| formula | symmetry | case | functional | electronic heat capacity coefficient γ [mJ/(mol K²)] |
|---|---|---|---|---|
| ZnMoO3 | R3c | - | PBEsol+DMFT | 15.635 |
| WRu | Cmmm | - | PBEsol+DMFT | 2.340 |
| Sc4CoCu3 | P4/mmm | - | PBEsol+DMFT | 18.568 |
| HfNbSnC | P-3m1 | - | PBEsol+DMFT | 2.664 |
| CsCl-type cobalt aluminide (CoAl) | - | - | PBEsol+DMFT | 2.102 |
| SrMo2Ge2C | P4/mmm | - | PBEsol+DMFT | 10.092 |
| L12 PtNi3 | - | ε_[110] = -1.5%, uniaxial | PBEsol+DMFT | 37.464 |
| Ti5S4 | I4/m | (110) surface, 6.6 Å film | PBEsol+DMFT | 12.744 |
| MgTiFe4 | F-43m | - | PBEsol+DMFT | 66.36 |
| MAB phase Mo2AlB2 | Cmmm | - | PBEsol+DMFT | 5.130 |
| TaRh2Zn | I4/mmm | - | PBEsol+DMFT | 2.880 |
| WMo2O8 | P-3m1 | - | PBEsol+DMFT | 7.71 |
| Nb5Mo(010) surface | Cmmm | film thickness 6.8 Å | PBEsol+DMFT | 22.362 |
| Co3Pd(10-10) surface | P63/mmc | film thickness 8.9 Å | PBEsol+DMFT | 127.28 |
| Co4AlB | I422 | - | PBEsol+DMFT | 78.30 |
| ZrPdPtTl | F-43m | - | PBEsol+DMFT | 5.716 |